Calculations on BaZrN2 [P4/nmm] with a thermal average over PBEsol's bands (fitted to HSE06's, with spin-orbit coupling) yield a conductivity effective mass of holes from the HSE06 band structure of 0.683 m₀.